First-principles data

Formula & Space group & Method & Result \\
\hline
RbIF₈ & P4/nmm, no. 129 & r2SCAN & quadrupole coupling size (I) 51.3 MHz; highest NQR line (I) 15.4 MHz \\
CuAl & P4/nmm, no. 129 & r2SCAN & quadrupole coupling size (Al) 5.34 MHz; highest NQR line (Al) 1.60 MHz \\
CsLiCd₂Cl₆ & C2/c, no. 15 & r2SCAN+rVV10 & quadrupole coupling size (Li) 0.033 MHz; highest NQR line (Li) 0.017 MHz; field gradient Vzz (Cd) 9.35 ×10²¹ V/m²; field gradient's asymmetry (Cd) 0.36 \\
Ba₃MoN₃ & P6₃/m, no. 176 & r2SCAN+rVV10 & quadrupole coupling size (Mo) 16.1 MHz; highest NQR line (Mo) 4.82 MHz; field gradient Vzz (N) 4.60 ×10²¹ V/m²; field gradient's asymmetry (N) 0.58; quadrupole coupling size (N) 2.27 MHz; highest NQR line (N) 2.04 MHz \\
BiMnCl₆ & C2, no. 5 & r2SCAN+U+rVV10 & quadrupole coupling size (Mn) 37.6 MHz; highest NQR line (Mn) 11.3 MHz \\
Ba6Pd2Ge & Fmmm & r2SCAN+rVV10 & quadrupole coupling size (Ge) 12.9 MHz; highest NQR line (Ge) 1.98 MHz \\
Na₂(OH)F & P2₁/m, no. 11 & r2SCAN+rVV10 & quadrupole coupling size (H) 0.325 MHz; highest NQR line (H) 0.248 MHz; field gradient Vzz (F) -1.44 ×10²¹ V/m²; field gradient's asymmetry (F) 0.08 \\
La₃Pt₆Ga₂ & Im3̄m, no. 229 & r2SCAN & quadrupole coupling size (Ga) 33.6 MHz; highest NQR line (Ga) 16.8 MHz \\
SrGeO₂S & Cmcm, no. 63 & r2SCAN & quadrupole coupling size (Ge) 13.0 MHz; highest NQR line (Ge) 2.13 MHz; field gradient Vzz (O) -7.73 ×10²¹ V/m²; field gradient's asymmetry (O) 0.74; quadrupole coupling size (O) 4.78 MHz; highest NQR line (O) 1.32 MHz \\
Pt3InB & R-3m & r2SCAN & quadrupole coupling size (B) 0.701 MHz; highest NQR line (B) 0.351 MHz \\
MnNi7As2Te2 & I4/mmm & r2SCAN & quadrupole coupling size (As) 43.1 MHz; highest NQR line (As) 21.5 MHz; field gradient Vzz (Te) -1.83 ×10²¹ V/m²; field gradient's asymmetry (Te) 0.00 \\
MgMnTi(PO₄)₃ & Cc, no. 9 & r2SCAN+U & quadrupole coupling size (Mn) 60.8 MHz; highest NQR line (Mn) 17.6 MHz; field gradient Vzz (Ti) -0.83 ×10²¹ V/m²; field gradient's asymmetry (Ti) 0.78; quadrupole coupling size (Ti) 4.99 MHz; highest NQR line (Ti) 0.998 MHz \\
Rb₂MgBrCl₃ & Immm, no. 71 & r2SCAN+rVV10 & quadrupole coupling size (Mg) 2.82 MHz; highest NQR line (Mg) 0.776 MHz; field gradient Vzz (Br) 15.1 ×10²¹ V/m²; field gradient's asymmetry (Br) 0.09; quadrupole coupling size (Br) 112 MHz; highest NQR line (Br) 56.3 MHz \\
Ta4Nb4Tc & I4/mmm & r2SCAN & quadrupole coupling size (Nb) 2.06 MHz; highest NQR line (Nb) 0.342 MHz; field gradient Vzz (Tc) 3.12 ×10²¹ V/m²; field gradient's asymmetry (Tc) 0.00; quadrupole coupling size (Tc) 9.73 MHz; highest NQR line (Tc) 1.62 MHz \\
Ti₂VIr₂CuAl₂ & P4̄m2, no. 115 & r2SCAN & quadrupole coupling size (V) 0.145 MHz; highest NQR line (V) 0.031 MHz; field gradient Vzz (Al) -0.86 ×10²¹ V/m²; field gradient's asymmetry (Al) 0.79; quadrupole coupling size (Al) 3.07 MHz; highest NQR line (Al) 0.840 MHz \\
HfVB3 & Cmcm & r2SCAN & quadrupole coupling size (V) 5.59 MHz; highest NQR line (V) 1.14 MHz \\
Sc(OH)₂Cl & P2₁/m, no. 11 & r2SCAN+rVV10 & quadrupole coupling size (Cl) 13.0 MHz; highest NQR line (Cl) 6.97 MHz \\
MgNiGa₄ & Cmcm, no. 63 & r2SCAN & quadrupole coupling size (Ni) 3.68 MHz; highest NQR line (Ni) 1.84 MHz \\
K₂SrIn₇ & Cmcm, no. 63 & r2SCAN & quadrupole coupling size (Sr) 10.5 MHz; highest NQR line (Sr) 1.74 MHz \\